Calculated properties

r²SCAN + SOC run on BCsF4 (Pnma), electron transport finished: S at carrier concentration 1e+18 cm⁻³ and T = 300 K = -416 μV K⁻¹, S at carrier concentration 1e+19 cm⁻³ and T = 300 K = -224 μV K⁻¹, S at carrier concentration 1e+20 cm⁻³ and T = 300 K = -74 μV K⁻¹
r²SCAN+rVV10 shifted to the HSE06 gap run on FrSb2 (C2/m) finished: calculated onset–gap separation (E_onset − E_gap) = 0.43 eV, absorption threshold for vertical transitions at α = 10 μm⁻¹ = 1.93 eV, α_dir(589 nm) = 16 per μm, ideal solar cell efficiency for a 0.5 μm thick absorber with direct absorption only = 20.1 %
PET-OMat-S (machine-learned potential) run on Ba2BiNbO6 (R-3), biaxially strained by -2% in the (0001) plane finished: E_strained − E_unstrained = 8.344 meV/atom, average in-plane stress (tensile positive) = -3.996 GPa
r²SCAN with HSE06 band edges run on CaO6Sc2Ti (R3), antisite Ti on the Sc sublattice (Ti_{Sc}), under growth conditions most conducive to the defect, on the 3a site at (0, 0, 0.22) (remark: further charges may be stable) finished: E_form at the VBM (q = +1) = -4.25 eV, E_form at the VBM (q = 0) = -0.04 eV